{"compound": "La2Rh4NiPtB2", "space_group": "I4/mmm", "method": "r²SCAN-L", "unit cell volume (20 atoms) [Å³]": 311.9}